Calculated properties

HSE06 run on cubic Y3Cu3Sb4 (#220), Zr_Y finished: transition level above valence band (+1/0) = 0.63 eV, transition level below conduction band (+1/0) = 0.00 eV
r2SCAN with HSE06 band edges run on monoclinic AuGaS2 (#9), N_S, site at 0.26 0.17 0.77, multiplicity 4, Wyckoff letter a (remark: further charges may be stable) finished: transition level above valence band (0/-1) = 0.42 eV, transition level below conduction band (0/-1) = 1.72 eV
DD-RSH-CAM run on cubic InAl3P4 (#215), Mg_In finished: transition level above valence band (0/-1) = 0.25 eV, transition level below conduction band (0/-1) = 2.31 eV
r2SCAN with HSE06 band edges run on Mg3Si6P8 (P4332), Se on P's site, site 24e at 0.11 0.14 0.38 finished: transition level above valence band (+1/-1) = 2.09 eV, transition level below conduction band (+1/-1) = 0.59 eV
r2SCAN with HSE06 band edges run on monoclinic YCuTeS (#14), Va_S (remark: further charges may be stable) finished: transition level above valence band (+2/0) = 0.55 eV, transition level below conduction band (+2/0) = 0.59 eV
HSE06 run on triclinic Cu2WO4 (#2), F_O, crystallographic site 2i, (x, y, z) = (0.49, 0.45, 0.66) finished: transition level above valence band (+1/0) = 1.19 eV, transition level below conduction band (+1/0) = 1.15 eV, transition level above valence band (0/-1) = 1.93 eV, transition level below conduction band (0/-1) = 0.41 eV
r2SCAN with HSE06 band edges run on Zn2Sn2As3N (C2), O on As's site, site 2a at 0 0.73 0 finished: transition level above valence band (+1/0) = 0.28 eV, transition level below conduction band (+1/0) = 0.00 eV
HSE06 run on hexagonal CdSe, Gd_Cd (remark: further charges may be stable; 4f levels left out) finished: transition level above valence band (+1/0) = 1.57 eV, transition level below conduction band (+1/0) = 0.02 eV